trigonal HgNiOsO₆ (space group P312) / r2SCAN+U / sizes of spin moments (with spin-orbit coupling, Ni) 1.59 μB